1. I41/amd TiO2(101) on I-42d SiO2(110): r2SCAN+rVV10 with HSE06 band edges valence offset (film less substrate) 0.885 eV, conduction offset (film less substrate) -3.35 eV
2. CaZn11 (space group I41/amd): r2SCAN states at the Fermi level 0.17 per eV per atom